Simulation summary

CuMg2Ni2Sc5 (P4/mbm); DFT (r2SCAN); interband ε2 (0.5 eV): 88; interband ε2 (0.75 eV): 56; interband ε2 (1 eV): 33; interband ε2 (1.25 eV): 23; interband ε2 (1.5 eV): 18; interband ε2 (2 eV): 13
Mg5SnZn4 (P4/mmm); DFT (r2SCAN); interband ε2 (0.5 eV): 163; interband ε2 (0.75 eV): 74; interband ε2 (1 eV): 50; interband ε2 (1.25 eV): 24; interband ε2 (1.5 eV): 15; interband ε2 (2 eV): 13
Tl (P63/mmc); DFT (r2SCAN); interband ε2 (3 eV): 5.3; interband ε2 (5 eV): 3.5
MgS12Ti6 (C2/m); DFT (r2SCAN); interband ε2 (3 eV): 4.0; interband ε2 (5 eV): 9.1
La5Pb3Ru (P63/mcm); DFT (r2SCAN); interband ε2 (3 eV): 13; interband ε2 (5 eV): 8.8
ZrPtIn5 (P4/mmm); DFT (r2SCAN); interband ε2 (3 eV): 18; interband ε2 (5 eV): 6.7
BaPd3Al2 (P6/mmm); DFT (r2SCAN); interband ε2 (3 eV): 5.5; interband ε2 (5 eV): 5.9
AgAl2Au2 (P4/mbm); DFT (r2SCAN); interband ε2 (3 eV): 8.4; interband ε2 (5 eV): 2.9
Y6GeTe2S3 (C2/m); DFT (r2SCAN); interband ε2 (0.5 eV): 32; interband ε2 (0.75 eV): 22; interband ε2 (1 eV): 25; interband ε2 (1.25 eV): 11; interband ε2 (1.5 eV): 7.0; interband ε2 (2 eV): 6.4
PrRh2Si2 (I4/mmm); DFT (r2SCAN); interband ε2 (3 eV): 12; interband ε2 (5 eV): 7.7
Ta4GeP (P4/mcc); DFT (r2SCAN); interband ε2 (0.5 eV): 83; interband ε2 (0.75 eV): 51; interband ε2 (1 eV): 38; interband ε2 (1.25 eV): 31; interband ε2 (1.5 eV): 25; interband ε2 (2 eV): 22
HfMgNiPt (F-43m); DFT (r2SCAN); interband ε2 (3 eV): 10; interband ε2 (5 eV): 9.3
PdSTe (C2/m); DFT (r2SCAN); interband ε2 (0.5 eV): 23; interband ε2 (0.75 eV): 15; interband ε2 (1 eV): 17; interband ε2 (1.25 eV): 17; interband ε2 (1.5 eV): 20; interband ε2 (2 eV): 14
HoOs2Si2 (I4/mmm); DFT (r2SCAN); interband ε2 (3 eV): 11; interband ε2 (5 eV): 10
AgAlPdZr (F-43m); DFT (r2SCAN); interband ε2 (3 eV): 10; interband ε2 (5 eV): 12
NbPd6Sb (P4/mmm); DFT (r2SCAN); interband ε2 (0.5 eV): 36; interband ε2 (0.75 eV): 43; interband ε2 (1 eV): 54; interband ε2 (1.25 eV): 46; interband ε2 (1.5 eV): 34; interband ε2 (2 eV): 30
AsCaPd (Pnma); DFT (r2SCAN); interband ε2 (0.5 eV): 30; interband ε2 (0.75 eV): 26; interband ε2 (1 eV): 17; interband ε2 (1.25 eV): 7.5; interband ε2 (1.5 eV): 4.7; interband ε2 (2 eV): 3.1
Zr3B4 (Immm); DFT (r2SCAN); interband ε2 (3 eV): 15; interband ε2 (5 eV): 9.3
CaLa2ScSe4 (P2/m); r²SCAN+rVV10; interband ε2 (0.5 eV): 30; interband ε2 (0.75 eV): 7.7; interband ε2 (1 eV): 2.9; interband ε2 (1.25 eV): 2.1; interband ε2 (1.5 eV): 2.1; interband ε2 (2 eV): 2.0
BaNiZn11 (C2/m); DFT (r2SCAN); interband ε2 (3 eV): 12; interband ε2 (5 eV): 4.4
AgMo6Te6 (C2/m); r²SCAN+rVV10; interband ε2 (3 eV): 17; interband ε2 (5 eV): 12
Ba2AgAu4Si3 (P-4m2); DFT (r2SCAN); interband ε2 (0.5 eV): 68; interband ε2 (0.75 eV): 30; interband ε2 (1 eV): 20; interband ε2 (1.25 eV): 17; interband ε2 (1.5 eV): 15; interband ε2 (2 eV): 18
In2MgPt2 (Pmmn); DFT (r2SCAN); interband ε2 (3 eV): 7.6; interband ε2 (5 eV): 5.1
LaScGe2 (Pnma); DFT (r2SCAN); interband ε2 (3 eV): 17; interband ε2 (5 eV): 10